Calculated properties

AgAuS$_2$ in P2$_1$/c, #14, neutral Ag vacancy (VAg), Ag-rich conditions
functional: DFT (r2SCAN)
energy of formation: 0.85 eV

CsSbP2O8 in P-3, neutral O vacancy (4-fold site), 36-atom cell, from the pure elements
functional: SevenNet-l3i5 (machine-learned potential)
energy of formation: 3.59 eV

rock-salt InN in Fm$\bar{3}$m, #225, neutral H interstitial (H$_\text{i}$), 32-atom host supercell, In-rich regime
functional: PET-OMat-S (machine-learned potential)
energy of formation: 0.63 eV

Ac8(AsO3)7(AsO4) in Pm, neutral O vacancy, O-rich
functional: DFT (r2SCAN)
energy of formation: 1.41 eV